{"formula": "SnZn2SiN4", "sg": "Pmn2_1", "xc": "r²SCAN", "remark": "signs depend on the cell's orientation", "electro-optical coefficient r13 [pm/V]": -0.60, "electro-optical coefficient r23 [pm/V]": -0.57, "electro-optical coefficient r42 [pm/V]": -0.22, "electro-optical coefficient r51 [pm/V]": -0.13, "electro-optical coefficient r33 [pm/V]": 0.07}
{"formula": "AgNiTi2", "sg": "P4mm", "xc": "PET-OMat-S (machine-learned potential)", "bulk modulus [GPa]": 120}
{"formula": "BaMn2O8", "sg": "Fddd", "xc": "r²SCAN", "average frequency weighted by the Ba partial VDOS [cm^-1]": 86, "average frequency weighted by the Mn partial VDOS [cm^-1]": 315, "average frequency weighted by the O partial VDOS [cm^-1]": 450}
{"formula": "SnNi10Sb", "sg": "C2/m", "xc": "HSE", "DOS within ~0.4 eV of E_F [states/eV per atom]": 0.719, "energy relative to the composition-weighted average of Ni5Sb and Ni5Sn in their Cmmm forms [meV atom⁻¹]": 79.76}
{"formula": "C4H12O3P2", "sg": "C2/c", "xc": "r²SCAN with spin–orbit coupling", "magnitude of the valence-band spin splitting [meV]": 0.00, "valence-band linear Rashba/Dresselhaus spin-splitting coefficient [eV Å]": 0.00, "conduction-band spin splitting [meV]": 0.00, "coefficient α of the linear-in-k spin splitting in the conduction band [eV Å]": 0.00}
{"formula": "BaCu(SeO3)2", "sg": "C2/c", "case": "at 300 K", "xc": "r²SCAN", "lattice thermal conductivity κ_L in the a direction [W/m-K]": 1.1, "b-axis lattice thermal conductivity [W/m-K]": 2.0, "c-axis lattice thermal conductivity [W/m-K]": 1.6}
{"formula": "Hg2Br3I", "sg": "Cm", "xc": "r²SCAN+D3(BJ)", "directionally averaged hole effective mass (harmonic mean) [m_0]": 0.855}
{"formula": "HfO2(100) (Pca2_1)/Ca2ZnN2(001) (I4/mmm) junction", "xc": "r²SCAN+rVV10 with HSE06 band edges", "ΔE_v (HfO2 relative to Ca2ZnN2) [eV]": -3.31, "ΔE_c (HfO2 relative to Ca2ZnN2) [eV]": 1.13}
{"formula": "In4PAs2Sb", "sg": "I-4", "xc": "PBEsol0", "calculated direct band gap [eV]": 0.897}
{"formula": "ScNaRb2Br6", "sg": "Fm-3m", "xc": "HSE", "calculated E_g [eV]": 4.52}
{"formula": "Cu4SiP8", "sg": "I4_1/a", "case": "point defect S_P, Wyckoff position 16f (0.09, 0.14, 0.37)", "xc": "r²SCAN with HSE06 band edges", "emission bandwidth at 300 K for hole capture by a center of charge 0 [eV]": 0.37}
{"formula": "NbTa2Ge6", "sg": "C222", "xc": "r²SCAN", "unscreened Drude plasma energy [eV]": 3.68, "minimum unscreened ħω_p over polarizations [eV]": 3.55, "lowest bulk plasmon energy [eV]": 19.60, "solar absorptance of an opaque sample [%]": 45, "T_vis of a 10 nm film [%]": 12, "hyperbolic bandwidth [eV]": 0.00}
{"formula": "Sc4SiSe3", "sg": "Cmmm", "xc": "GGA-PBEsol", "Debye temperature Θ_D from the average sound velocity [K]": 411.9}
{"formula": "RhCaPN", "sg": "P4/nmm", "xc": "r²SCAN", "small-sphere absorption in water over the 400–700 nm range [μm²/μm³]": 9.8, "small-sphere absorption in water over the 700–1350 nm range [μm²/μm³]": 11}
{"formula": "KClF2", "sg": "P63/mmc", "xc": "GGA-PBEsol", "static k value": 5.9}
{"formula": "Pt5PdLa8", "sg": "I-4", "xc": "r²SCAN", "La 5d orbital occupancy per atom": 2.1, "normalized first moment of the occupied La 5d projected density of states about E_F [eV]": -2.47, "La 4f orbital occupancy per atom": 0.2, "normalized first moment of the occupied La 4f projected density of states about E_F [eV]": -2.42, "Pd 4d orbital occupancy per atom": 9.2, "normalized first moment of the occupied Pd 4d projected density of states about E_F [eV]": -3.48}
{"formula": "Ti2In3FeO10", "sg": "P2_1", "xc": "r²SCAN+U", "spacing between the uppermost valence band and the next one of like spin [eV]": 0.00}
{"formula": "Ag2Pd5Sc(100)", "sg": "I4/mmm", "case": "8.0 Å thick layer", "xc": "r²SCAN", "WF [eV]": 4.49}
{"formula": "hexagonal La2O3", "sg": "P-3m1", "case": "Ge_La-Y_La associate", "xc": "r²SCAN", "remark": "Ge_La–Y_La(-1) has rearranged away from the named sites; the host may rearrange around Ge_La–Y_La(-1)", "transition level ε(1-/1+) measured from the VBM [eV]": 2.67}
{"formula": "Cu2Ca3O5(011)", "sg": "Immm", "case": "terminated by half a layer of O, with Cu, O and Ca beneath", "xc": "r²SCAN", "surface energy γ [J/m2]": 1.19}
{"formula": "Sm2Pd2In", "sg": "P4/mbm", "xc": "r²SCAN", "orbital-resolved DOS at E_F for Sm 5d (eV⁻¹ per Sm atom)": 0.68, "orbital-resolved DOS at E_F for Pd 4d (eV⁻¹ per Pd atom)": 0.13, "orbital-resolved DOS at E_F for In 5s (eV⁻¹ per In atom)": 0.037, "orbital-resolved DOS at E_F for In 5p (eV⁻¹ per In atom)": 0.63}
{"formula": "Pu2TlBr6", "sg": "P-31m", "xc": "r²SCAN+U", "energy above the convex hull [meV atom⁻¹]": 11, "density [g/cm3]": 5.47}
{"formula": "Sc6As3PS2", "sg": "C2/m", "xc": "r²SCAN", "unscreened plasma frequency [eV]": 4.21, "root-mean-square Fermi velocity [×10⁵ m/s]": 6.83, "λ × ρ_0 [×10⁻¹⁶ Ω m²]": 19.5, "ω_p,min [eV]": 4.15, "max. plasma freq. [eV]": 4.25, "figure of merit ρλ along the optimal transport axis [×10⁻¹⁶ Ω m²]": 18.8}
{"formula": "Zn7Ru", "sg": "Fm-3m", "xc": "PBEsol+DMFT", "largest screened d-shell local moment in the paramagnetic phase [Bohr magnetons]": 0.129, "maximum instantaneous local moment of a d shell [Bohr magnetons]": 1.339, "ratio of the quasiparticle effective mass to the band mass": 1.091}